Calculated properties

According to SevenNet-0 (machine-learned potential), CaZrGeO$_{5}$ (C2/c, #15) has a largest normal-mode wavenumber at the simulation cell's Brillouin-zone center of 809.4 cm⁻¹.
According to PET-MAD-S 1.6 (machine-learned potential), CsGaAsH (P3m1, #156) has a largest normal-mode wavenumber at the simulation cell's Brillouin-zone center of 1651 cm⁻¹.
According to DFT (LDA), B$_{2}$AlInPAs$_{3}$ (Cm, #8) has a largest normal-mode wavenumber at the simulation cell's Brillouin-zone center of 682.0 cm⁻¹.
According to MACE-MPA-0 (machine-learned potential), Pt$_{3}$Rh (Pm$\bar{3}$m, #221) has a largest normal-mode wavenumber at the simulation cell's Brillouin-zone center of 207.3 cm⁻¹.
According to DFT-r2SCAN, PtIn (R$\bar{3}$m, #166) (remark: doubtful: the cells may differ in a second way, such as a distortion that only some of them made, so their differences needn't come from the stated change) has a largest normal-mode wavenumber at the simulation cell's Brillouin-zone center of 146.6 cm⁻¹.
According to rVV10, Bi$_{2}$OSeCl$_{2}$ (Cm, #8) (remark: doubtful: the result may have an error that comes from the set-up or the analysis) has a largest normal-mode wavenumber at the simulation cell's Brillouin-zone center of 379.1 cm⁻¹.
According to DFT-PBEsol, Sr$_{2}$Mg$_{4}$BiSb$_{3}$ (Amm2, #38) has a largest normal-mode wavenumber at the simulation cell's Brillouin-zone center of 298.6 cm⁻¹.
According to DFT-r2SCAN, Sn2PbSTe2 (Cm) (remark: doubtful: this method may have relaxed the cell to another structure than the given one) has a largest normal-mode wavenumber at the simulation cell's Brillouin-zone center of 200.4 cm⁻¹.